We ran r2SCAN meta-GGA on Sc2ZrZnC [P4/mmm] and found that its cell volume is 90.35 Å³ and its number of atoms in the cell is 5.
We ran r2SCAN meta-GGA on SnInPd3Ni [P3m1, no. 156] and found that its unit cell volume is 96.88 Å³ and its number of atoms in the cell is 6.
When Zr3As4 [I-43d, no. 220] is calculated with r2SCAN meta-GGA, the unit cell volume (28 atoms) is 544.5 Å³ and the volume per atom is 19.45 Å³.
We ran DFT (PBEsol) on CsNa2As [R-3m] and found that its cell volume (hexagonal axes) is 400.6 Å³ and its number of atoms in the cell is 12.
We ran DFT-LDA on fluorite-type Sn2Pt and found that its cell volume V is 264.6 Å³ and its number of formula units Z is 4.
When AlNi [Pmmn, no. 59] is calculated with DFT (PBEsol), the unit-cell volume (4 atoms) is 48.78 Å³.
We ran DFT-LDA on InAl3N4 [Pmmm, no. 47] and found that its cell volume is 73.92 Å³ and its number of formula units Z is 1.
When SnGe [P-3m1, no. 164] is calculated with DFT (PBEsol), the unit-cell volume is 228.1 Å³, the number of formula units Z is 4 and the volume per atom is 28.51 Å³.